DFT results

SrAl2Te2Se2 [#30]
functional: r2SCAN
mean atomic volume: 30.6 A^3/atom